compound & symmetry & system & method & remark & result \\
\hline
TiV2Se4 & C2/m & (20-1) face, top layer Se, then VSe & r2SCAN & - & mean in-plane tensile surface stress 0.7 N/m \\
Na3Li2Cu3Ti4O12 & C2/m & - & r2SCANh & without LO-TO splitting & top zone-centre optical mode 762 cm⁻¹ \\
In2Se & P63/mmc & - & r2SCAN+rVV10 & - & CIE L* 80; CIELAB red-green coordinate a* -1; b* (CIELAB color) -2; metric chroma C*_ab 2 \\
Co7Pt6 & R-3m & (10-14) face & r2SCAN & - & γ_surf 2.05 J/m2 \\